Computed values

| Compound | Space group | System | Functional | Remark | Result |
|---|---|---|---|---|---|
| SnCu₃ | Pm3̄m | - | DFT-r2SCAN | metallic, and in good metals electrons carry most of the heat | electronic thermal conductivity by Wiedemann Franz at 300 K 130 W/(m K); bulk over shear modulus 2.70; longitudinal sound speed 4.53 km/s; transverse sound speed 2.26 km/s; mean sound speed 2.53 km/s; Debye temperature 313 K; minimum lattice thermal conductivity 0.87 W/(m K) |
| Zn2VO(AsO4)2 | Cc | - | r²SCAN+U+rVV10 | - | density 4.14 g/cm³; energy above competing phases 58 meV/atom |
| IrTeCl | P3m1 | - | r²SCAN+D3(BJ) | - | lowest optical phonon at the zone centre (negative if imaginary) 149.7 cm⁻¹; mean lattice thermal conductivity at 300 K 12.86 W/(m K); lattice thermal conductivity across the c axis at 300 K 18.48 W/(m K); lattice thermal conductivity along the c axis at 300 K 1.595 W/(m K); mean lattice thermal conductivity at 300 K with a single isotope of each element 13.04 W/(m K) |
| film of orthorhombic MgTi₂O₅(001) on orthorhombic BiNbO₄(010) | - | - | r²SCAN+rVV10 | - | work of separation 1.39 J/m²; shortest distance across 1.96 Å; interface dipole 0.0649 eV |
| SrCo2SbF8 | P-1 | - | r²SCAN+U | - | elastic constant (C45) -6.8 GPa; elastic constant (C46) -1.3 GPa; elastic constant (C56) 1.1 GPa |
| ScTlCs₂Br₆ | R3̄ | - | r²SCAN + spin-orbit coupling | - | valence spin splitting 0.00 meV; valence spin splitting coefficient α 0.00 eV Å; conduction spin splitting 0.00 meV; conduction spin splitting coefficient α 0.00 eV Å |
| GaCd₂Ca₃ | P3̄m1 | - | DFT-r2SCAN | - | absorption of a small sphere in water (400 to 700 nm) 30 μm²/μm³; absorption of a small sphere in water (700 to 1350 nm) 7.2 μm²/μm³ |
| EuKP₃O₉ | P6̄c2 | - | DFT-r2SCAN | - | electrons per atom (filled shells, P 3p) 0.8; band centre from the valence band top (filled shells, P 3p) -9.25 eV; electrons per atom (filled shells, O 2p) 4.6; band centre from the valence band top (filled shells, O 2p) -7.72 eV |
| Ba₂Li₇ | R3̄m | - | DFT-r2SCAN | - | states at the Fermi level 0.65 per eV per atom |
| TmCsS₂ | R3̄m | S vacancy defect (Vac_S) | DFT-HSE06 | further charges may be stable; 4f levels left out | transition level above valence band (+2/+1) 1.99 eV; transition level below conduction band (+2/+1) 1.01 eV; transition level above valence band (+1/0) 2.90 eV; transition level below conduction band (+1/0) 0.10 eV |
| TaIrSr₂O₆(111̄) | C2/m | - | DFT-r2SCAN | may be polar | surface energy 1.46 J/m2 |
| Y2FeAu | P4/mmm | - | DFT-r2SCAN | - | energy of formation -0.34 eV/atom |